Computed values

Sc3ZrO (space group Cm) by Meep, on r²SCAN -> wire-grid PER at 365 nm 18.9 dB, WGP transmission T (λ = 365 nm) 63 %
tetragonal AlBi₂Ga (space group No. 122), gap: HSE06, wavelength: 365, period: 100, width: 30, height: 150 by an index that was given by hand (remark: a lower bound, with an index that was given by hand) -> wire-grid PER at 365 nm 67.6 dB
chalcopyrite GeSb₂Zn, gap: G0W0, wavelength: 365, period: 100, width: 30, height: 150 by Meep, on r²SCAN with the gap of G0W0@r²SCAN -> wire-grid PER at 365 nm 43.6 dB, WGP transmission T (λ = 365 nm) 61 %
orthorhombic B₂LaOs₂ (space group No. 70) by Meep, on r²SCAN -> wire-grid PER at 365 nm 36.2 dB, WGP transmission T (λ = 365 nm) 63 %
La2Pt3Ge (space group R-3m) by Meep, on r²SCAN -> wire-grid PER at 365 nm 24.2 dB, WGP transmission T (λ = 365 nm) 65 %
ScCu4Hg (space group F-43m) by Meep, on r²SCAN -> wire-grid PER at 365 nm 26.0 dB, WGP transmission T (λ = 365 nm) 66 %
WC-type SeZr by Meep, on r²SCAN+rVV10 -> wire-grid PER at 365 nm 23.9 dB, WGP transmission T (λ = 365 nm) 66 %
triclinic Cu₃MgO₁₄V₄ (space group No. 1) by Meep, on r²SCAN+U with the gap of HSE06 -> wire-grid PER at 365 nm 0.1 dB, WGP transmission T (λ = 365 nm) 96 %